DFT results

* Zn2InSbO6 [R3]: DFT (r2SCAN) average electron effective mass 0.24 m0
* β-NaFeO2-type magnesium tin nitride: r2SCAN+rVV10 average electron effective mass 0.19 m0
* ordered In0.5Al0.5N [R3m], biaxial ε∥ = +1.5%, (0001) plane: DFT (PBEsol) average electron effective mass 0.12 m0
* In3AsSe3 [Cmc21]: r2SCAN+rVV10 average electron effective mass 0.13 m0
* ordered Sn0.5Ge0.5O2 [Cmmm]: MS2 average electron effective mass 0.19 m0
* CaAlSiH [P3m1], -3% biaxial strain in the (0001) plane: DFT (PBEsol) average electron effective mass 0.35 m0
* KGeAs [P63mc]: r2SCAN+rVV10 average electron effective mass 0.12 m0
* zincblende cadmium telluride [F-43m], [111] axis strained uniaxially by -3%: DFT (PBE) average electron effective mass 0.07 m0 [lab value: unstrained CdTe (F-43m): electron mass = 0.096 m_e (298 K, density-of-states)]
* MoTeS [P63mc]: DFT (r2SCAN) average electron effective mass 0.51 m0
* half-Heusler titanium nickel tin, at p = 7.5 GPa: DFT (PBEsol) average electron effective mass 0.71 m0 [lab value: TiNiSn (half-Heusler, F-43m): electron mass = 1.9 m_e (polycrystal, 1.3e+19 carriers per cm³, 298 K, density-of-states, derived from Seebeck coefficient and carrier density, minor Ti6Sn5 and Sn phases, Seebeck and Hall)]
* aluminum antimonide (AlSb) [F-43m]: optB88-vdW (remark: doubtful) average electron effective mass 0.17 m0 [lab value: electron mass = 0.3 m_e (approximate)]
* pyrite iron disulfide [Pa-3]: DFT (PBEsol) average electron effective mass 0.34 m0